Q: What does r2SCAN+rVV10 with HSE06 band edges give for a gallium selenide/MoTeS van der Waals heterostructure (remark: this method failed a lab check: barrier for holes)?
A: The valence band step from GaSe to MoTeS is 0.136 eV.

Q: What does r2SCAN+rVV10 with HSE06 band edges give for a MoSTe/W0.75Mo0.25S2 van der Waals heterostructure (remark: this method failed a lab check: barrier for holes)?
A: The valence band step from MoSTe to W0.75Mo0.25S2 is -1.164 eV.